{"formula": "In2Ru4Lu5Y", "sg": "I4/mmm", "xc": "r2SCAN+SOC", "cell volume [Å³]": 494.4, "number of formula units Z": 2, "volume per atom [Å³]": 20.60}
{"formula": "In4PAs2Sb", "sg": "I-42m", "xc": "PBE", "cell volume (16 atoms) [Å³]": 482.9}